Calculated properties

| Compound | Space group | System | Theory | Remark | Result |
|---|---|---|---|---|---|
| Hf2PtP | P21/m | - | r2SCAN | - | nearest neighbours (Pt–P) 2.52 Å; nearest neighbours (Hf–P) 2.63 Å; nearest neighbours (Hf–Pt) 2.70 Å |
| Bi2Fe3.5Al0.5O9 | Pbam | random-alloy phase | r2SCAN+U | - | mean sizes of spin moments in atomic spheres (Fe) 3.82 μB; mean sizes of spin moments in atomic spheres (O) 0.06 μB |
| MgCN2 | R-3m | (11-20) surface, ending in MgCN2 over MgCN2 | r2SCAN | - | surface energy 0.8 J/m2 |
| Ni3Sn(PO4)4 | Pm | (010) surface, ending in 2 O over Ni2P2O4, from the bulk band edges | HSE06 | - | surface electron affinity 7.9 eV |
| NbRu3 | P6_3/mmc | - | r2SCAN | - | lattice constant a 5.551 Å; lattice constant c 4.353 Å; density 11.32 g/cm³; mean distance to the nearest neighbour 2.701 Å; shortest distance from Ru to another atom 2.699 Å |
| BaSn2IF5 | Pmma | hole carriers | HSE06 + spin-orbit coupling | - | highest power factor over relaxation time (300 K) 5.5 ×10¹⁰ W/(m K² s); highest power factor over relaxation time (600 K) 9.2 ×10¹⁰ W/(m K² s); highest power factor over relaxation time (900 K) 12 ×10¹⁰ W/(m K² s) |
| ZrCuSiAs | P4/nmm | - | r2SCAN | - | adsorption energy of H by r2SCAN -0.67 eV; adsorption energy of CH3 by r2SCAN 0.17 eV; adsorption energy of H less that of CH3 by r2SCAN -0.83 eV |
| Mg2FeTaO6 | R3 | at 600 K | r2SCAN+U | - | lattice thermal conductivity within one 100 nm grain (a) 2.9 W/(m K); lattice thermal conductivity within one 100 nm grain (b) 2.9 W/(m K); lattice thermal conductivity within one 100 nm grain (c) 2.7 W/(m K) |
| CoSnO3 | R-3 | - | r2SCAN+U | - | electron mass (in the ab plane) 0.28 m_e; electron mass (along c) 0.31 m_e |
| CrPd5P | P4/mmm | - | r2SCAN | metallic, and in good metals electrons carry most of the heat | bulk over shear modulus 2.83; longitudinal sound speed 5.07 km/s; transverse sound speed 2.49 km/s; mean sound speed 2.79 km/s; Debye temperature 338 K; minimum lattice thermal conductivity 0.92 W/(m K) |
| Y2MnSi | Amm2 | - | r2SCAN | - | mean interband ε2 from 800 to 2500 nm 21 |
| CaZr(BO3)2 | R-3 | - | r2SCAN | - | magnetic moment 0.0 μB/atom |